DFT results

compound & symmetry & method & result \\
\hline
Rb2RhCl4F2 & C2/m & r2SCAN+rVV10 & energy above the convex hull 34 meV/atom; atomization energy per atom 3.43 eV/atom; crystal density 3.49 g/cc \\
ZnPtTeO6 & P4_2nm & r2SCAN meta-GGA & bulk-to-shear modulus ratio 2.52; longitudinal sound velocity vL 6.27 km/s; transverse wave speed cT 3.19 km/s; Debye velocity 3.58 km/s; TD 479 K; theoretical minimum κL 1.4 W/m·K \\